We ran DFT-r2SCAN on WFeSi (F-43m, no. 216) and found that its total spin moment is 0.00 μB/formula unit.
We ran DFT-r2SCAN on CaRu2O6 (Pmn21) and found that its total spin moment per formula unit is 0.00 μB.
When Sc5Pd4Si6 (Immm) is calculated with DFT-PBE, the M<sub>tot</sub> is 0.00 μB per formula unit.
When MoMn2Ga (P4/mmm) is calculated with TM (remark: doubtful), the total magnetic moment is 5.05 μB per formula unit.